{"compound": "VTl2F4", "space_group": "I4/mmm", "method": "MACE-MPA-0 (machine-learned potential)", "remark": "doubtful: it relaxed to a cell whose proportions differ from the given one's by over 8%", "unit cell volume (14 atoms) [Å³]": 258.5}
{"compound": "Sc3CoGa3Sn2", "space_group": "P-62m", "method": "PBEsol", "volume of the conventional unit cell [Å³]": 166.4, "number of atoms in the cell": 9}
{"compound": "chalcopyrite LiGaTe2", "method": "BEEF-vdW", "cell volume V [Å³]": 499.2, "number of formula units Z": 4}
{"compound": "double perovskite Cs2NaInCl6", "method": "HSE06", "volume of the unit cell [Å³]": 1212, "number of atoms in the cell": 40}
{"compound": "InGa3N4", "space_group": "P3m1", "method": "GFN1-xTB (tight binding)", "conventional cell volume [Å³]": 111.4, "number of formula units Z": 1}
{"compound": "Sr4CoAg3", "space_group": "R-3m", "method": "PET-OMat-S (machine-learned potential)", "remark": "not the ground state", "unit cell volume (hexagonal axes) [Å³]": 695.2, "number of formula units Z": 3, "volume per atom [Å³]": 28.97}
{"compound": "LaPSeS3", "space_group": "I41cd", "method": "r2SCAN+rVV10", "unit-cell volume [Å³]": 2457, "number of formula units Z": 16, "volume per atom [Å³]": 25.59}
{"compound": "SrPd4GaSn2", "space_group": "R-3m", "method": "r2SCAN", "unit cell volume (hexagonal axes) [Å³]": 486.0, "number of formula units Z": 3, "volume per atom [Å³]": 20.25}